With HISS, we obtain for ZnPtRuZr (Pmmm) a density of states within about 0.2 eV of the Fermi energy of 0.126 states/eV per atom.
Calculations on H_{i} in BiAgCa (P63mc) (in the growth limit that most favours this defect) with r²SCAN+rVV10 with HSE06 band edges yield a formation energy at the VBM for charge state +1 of 1.99 eV, a formation energy at the VBM for charge state 0 of 1.39 eV and a formation energy at the VBM for charge state -1 of 1.39 eV.
Calculations on Fm-3m MgO(100) on P63/mmc WSe2(0001) with r²SCAN+rVV10 with HSE06 band edges yield a VBO (MgO relative to WSe2) of -1.21 eV and a CBO (MgO relative to WSe2) of 4.07 eV.
With DFT (r2SCAN), we obtain for TiNb3C4 (Cmmm) an atomic volume of 11.0 Å3/atom.
Calculations on WSi2(001) deposited on ThRh3(100) with r²SCAN+rVV10 yield an ideal work of separation of 5.50 J m⁻², a shortest nearest-neighbor distance across the interface of 2.23 Å and a contact potential difference (CPD) of -0.29 eV.
Calculations on a 4H-SiC channel with an a-Zr0.7B0.3O1.35N0.34 dielectric with r²SCAN with hybrid band edges (remark: a learned potential made the glass; this method failed a lab check: barrier for electrons) yield a conduction-band offset ΔE_c (Zr0.7B0.3O1.35N0.34 minus 4H-SiC) of 0.217 eV.
Calculations on CuNb4Se8 (C2/m) with r²SCAN+rVV10 yield a formation energy of -0.93 eV/atom.
Calculations on a (10-10)-oriented surface of swedenborgite Be4NaSbO7 (top layer half a layer of O, then NaBeSbO, from the bulk band edges) with hybrid DFT (HSE06) yield a surface ionization energy of 8.19 eV.
Calculations on V2GaC(0001) deposited on RbLuSe2(10-14) with r²SCAN+rVV10 (remark: this method failed a lab check: work of separation) yield an ideal work of separation of 1.47 J m⁻².
With hybrid DFT (HSE06), we obtain for Sr2P7Br (P21/m) a theoretical minimum direct band gap of 2.52 eV and a theoretical band gap with SOC of 2.15 eV.
Calculations on RhRu2YB2 (Cmmm) with DFT (r2SCAN) yield an electric field gradient V_zz at Rh of -7.18 ×10²¹ V/m², a (V_xx − V_yy)/V_zz at the Rh site of 0.79, an electric field gradient V_zz at B of 0.35 ×10²¹ V/m², a (V_xx − V_yy)/V_zz at the B site of 0.14, a B NQCC (absolute value) of 0.340 MHz and a highest NQR transition frequency for B of 0.171 MHz.
With r²SCAN+D4, we obtain for Te2SeO7 (Pmn21) a magnetic moment of 0.00 μ_B/atom.
Calculations on MoW2Se2S2Te2 (Cm) with r²SCAN+D3(BJ) yield an atomic volume of 21.3 Å3/atom.
With DFT (r2SCAN), we obtain for Sn2MgBa3O9 (P-3m1) a Curie temperature of 233 K, a mean-field transition temperature T_MF of 335 K, a Θ_CW of 335 K and a magnon bandwidth of 845 meV.
Calculations on the O 1s photoelectron line of Sn3TiO8 (Immm) with hybrid DFT (HSE06) yield a binding energy relative to the valence band maximum of 526.85 eV.
With DFT (r2SCAN), we obtain for Rh6VTi (P4/mmm) a spectral reflectance R(λ) at 450 nm of 74 %, a spectral reflectance R(λ) at 550 nm of 71 %, a spectral reflectance R(λ) at 633 nm of 70 % and a spectral reflectance R(λ) at 650 nm of 71 %.
With PET-OMat-S (machine-learned potential), we obtain for Au2Ag2CsRbP2 (C2) a formation energy of -0.34 eV/atom.
With DFT (r2SCAN), we obtain for AlCa3P3 (Pnma) a u_rms(Ca) along a at 298 K of 0.100 Å, a b-axis RMS displacement of Ca at 298 K of 0.094 Å, a u_rms of Ca along c at 298 K of 0.100 Å, a u_rms(Al) along a at 298 K of 0.089 Å, a b-axis RMS displacement of Al at 298 K of 0.084 Å and a u_rms of Al along c at 298 K of 0.086 Å.
With DFT (r2SCAN), we obtain for Ga5P3Se3 (Pmm2) (at a temperature of 600 K) a percentage ratio of third-order to harmonic forces under classical thermal sampling of 22, a percentage contribution of four-phonon processes to the scattering of heat-carrying phonons of 23 and a wave-like tunneling share of κ_L in percent of 3.
Calculations on I-42d CuInS2(101) on I-42d ZnGeP2(101), fit 2 with r²SCAN+rVV10 with dielectric-dependent hybrid r²SCAN band edges (remark: this method missed its lab check) yield a VBO (CuInS2 relative to ZnGeP2) of -0.34 eV and a CBO (CuInS2 relative to ZnGeP2) of -1.06 eV.
With DFT (r2SCAN), we obtain for SnPt6La2Si (Pmmn) a shortest Pt–Si distance of 2.38 Å, a shortest Pt–Sn distance of 2.62 Å and a shortest La–Pt distance of 3.08 Å.
With AM05, we obtain for VZrHfN2 (Cm) (remark: doubtful: it includes the strain energy of another functional's geometry) a formation energy of -1.47 eV/atom.
With r²SCAN+rVV10, we obtain for amorphous Ge13Se57S30 (at.%) (remark: a learned potential made the glass) a volumetric mass density of 3.584 g/cm3, a modulus of elasticity of 11.640 GPa, an average CN of 2.257, an average bond distance of 2.293 Å and a formation energy per atom of -0.031 eV/atom.
Calculations on K2O2 (potassium peroxide) (Cmce) with hybrid DFT (HSE06) yield a formation energy of -1.03 eV/atom. In experiments on it, the formation enthalpy is -496 kJ/mol (298 K).